Cu3TaTe4 (P-43m) by r²SCAN and r²SCAN+rVV10 (remark: signs depend on the cell's orientation) -> 41 component of the linear electro-optic tensor r 1.05 pm/V
CoTl2Br4 (P2_1/m) by DFT-HSE06 -> calculated smallest direct gap 3.71 eV, bandgap calculated with spin–orbit coupling (SOC) 3.54 eV
Si2CN4 (Aea2), electrons by r²SCAN + SOC -> S at carrier concentration 1e+18 cm⁻³ and T = 300 K -578 uV/K, S at carrier concentration 1e+19 cm⁻³ and T = 300 K -380 uV/K, S at carrier concentration 1e+20 cm⁻³ and T = 300 K -189 uV/K, S at carrier concentration 1e+21 cm⁻³ and T = 300 K -66 uV/K
Ba2MgNbO6 (Fm-3m), (210) surface by DFT-r2SCAN -> work function 5.24 eV
Ga7In6 (R-3m) by DFT-r2SCAN -> cell volume per atom 22.0 Å3/atom
TaGeSi (I4mm) by DFT-r2SCAN -> density 10.19 g cm⁻³, ⟨dNN⟩ 2.718 angstrom, unit-cell parameter a 3.326 angstrom, length of lattice vector c 8.296 angstrom, average of the 12 shortest interatomic distances from the Ta site 2.833 angstrom
AlAuDy (Pnma) by DFT-r2SCAN -> unscreened Drude ħω_p 3.58 eV, unscreened plasma energy (minimum over polarisation directions) 2.78 eV, position of the lowest plasmon resonance 13.80 eV, −ε1/ε2 at 633 nm 0.25, αs (opaque sample) 42 %, VLT (10 nm film) 31 %
MnVO4 (Imma), (112) surface, ending in half a plane of O over half a plane of Mn, half a plane of O and O, from the bulk band edges by r²SCAN+U -> surface EA 5.41 eV
Ac3CeRb4O8 (R-3m) by r²SCAN+U -> Ce–O nearest-neighbor distance 2.47 angstrom, Ac–O nearest-neighbor distance 2.53 angstrom, Rb–O nearest-neighbor distance 3.01 angstrom
CrMgLa2O6 (C2/m) by r²SCAN + SOC -> m_orb(Cr) for M ∥ b -0.034 μ_B
C18H16N14O2Zn (P-1) by r²SCAN+rVV10 shifted to the HSE06 gap -> long-wavelength refractive index 1.87, optical permittivity ε_opt 3.49, n at 589 nm 1.93, long-wavelength Δn 0.552, birefringence at 589 nm 0.651, constringence 17
Ru3Ti/a-Al2O3 stack by DFT-r2SCAN (remark: a learned potential made the glass; this method failed a lab check: effective work function on HfO₂) -> eWF 4.238 eV